With r2SCAN meta-GGA, we obtain for CaZrPt2As2 (P63/mmc) a mean atoms-in-molecules (AIM) basin volume for Ca of 13.6 Å3, a mean atoms-in-molecules (AIM) basin volume for Zr of 13.3 Å3, a mean atoms-in-molecules (AIM) basin volume for Pt of 23.4 Å3 and a mean atoms-in-molecules (AIM) basin volume for As of 22.4 Å3.